Simulation summary

Ag3Pd2Mg4 [P-3m1, trigonal] was studied in r2SCAN+SOC, where its density of states N(E) averaged over approximately E_F ± 0.4 eV equals 0.334 states/eV per atom.
Ni6SnCo [P4/mmm, tetragonal] was studied in rSCAN, where its density of states N(E) averaged over approximately E_F ± 0.4 eV equals 0.929 states/eV per atom, its spin polarization ratio near the Fermi energy equals -57.48 % and its largest atomic spin magnetic moment equals 2.109 Bohr magnetons.
Within optB88-vdW, PdNiCo4Y6 [I4/mmm, tetragonal] (+2.4% uniaxial deformation along [100]) is found to have a density of states N(E) averaged over approximately E_F ± 0.4 eV of 0.634 states/eV per atom, a spin polarization ratio near the Fermi energy of -2.85 % and a largest atomic spin magnetic moment of 0.879 Bohr magnetons.
Within PBEsol, Al8Mn4Ca [I4/mmm, tetragonal] (remark: not the ground state; doubtful) is found to have a density of states N(E) averaged over approximately E_F ± 0.4 eV of 0.747 states/eV per atom.
A neutral Nb vacancy defect (v_Nb) (site 1 of 6) in WNb6C2N5 [P1, triclinic] (28-site supercell) was studied in r2SCAN, where its density of states N(E) averaged over approximately E_F ± 0.4 eV equals 0.283 states/eV per atom.
Within optPBE-vdW, CdPd2Pt2 [Immm, orthorhombic] is found to have a density of states N(E) averaged over approximately E_F ± 0.4 eV of 1.131 states/eV per atom.
Within rMS-RPBEl, La6SnP2Se3 [P-1] is found to have a density of states N(E) averaged over approximately E_F ± 0.4 eV of 0.369 states/eV per atom.
Within TPSS, CGe2Pb4Si [I-42m, tetragonal] is found to have a density of states N(E) averaged over approximately E_F ± 0.4 eV of 0.188 states/eV per atom.
Within PBEsol, MnP-type nickel germanide is found to have a density of states N(E) averaged over approximately E_F ± 0.4 eV of 0.314 states/eV per atom.
Hf3SnSe6Te2 [P2/m] was studied in rVV10, where its density of states N(E) averaged over approximately E_F ± 0.4 eV equals 0.236 states/eV per atom, its arithmetic mean of the Voigt and Reuss shear moduli equals 15.45 GPa, its VRH-averaged elastic modulus E equals 39.76 GPa and its Poisson's ratio ν_H in the Hill approximation equals 0.286.
Within PBEsol, an Al-on-Sn substitution (Al_Sn) in Sn2LaBa3O9 [P-3m1, trigonal] (site fraction 1/4) is found to have a density of states N(E) averaged over approximately E_F ± 0.4 eV of 0.690 states/eV per atom.
Ir7Ge2Si2 [P3m1, trigonal] was studied in r2SCAN, where its density of states N(E) averaged over approximately E_F ± 0.4 eV equals 0.512 states/eV per atom.
Within PBEsol, Pt3Cr [I4/mmm, tetragonal] is found to have a density of states N(E) averaged over approximately E_F ± 0.4 eV of 1.056 states/eV per atom and a largest atomic spin magnetic moment of 2.443 Bohr magnetons. In experiments on Pt3Cr (Pm-3m), the ordered moment is 2.22 μB (for Cr, 300 K, ordered alloy).
Within SG4, a neutral Se interstitial (Se_i) in Ni5PtSe8 [I-4m2, tetragonal] (28-site supercell) is found to have a density of states N(E) averaged over approximately E_F ± 0.4 eV of 0.644 states/eV per atom.
Within r2SCAN, a neutral Si vacancy in Nb4InSiC2 [P-6m2] (32-atom cell) is found to have a density of states N(E) averaged over approximately E_F ± 0.4 eV of 0.449 states/eV per atom.
Within OFR2, GaAl2Pd3Zr3 [Amm2, orthorhombic] (ordered Amm2 structure with 33% unlike-atom pairs) is found to have a density of states N(E) averaged over approximately E_F ± 0.4 eV of 0.491 states/eV per atom.